DFT results

Pnma Co2Si(001) on Fm-3m ZrO2(111) by r2SCAN+rVV10 → shortest distance across 1.82 Å, interface dipole 0.480 eV
Be2Cu in Fd-3m by r2SCAN → superconducting temperature at other mu star (0.10) 0.00 K, superconducting temperature at other mu star (0.16) 0.00 K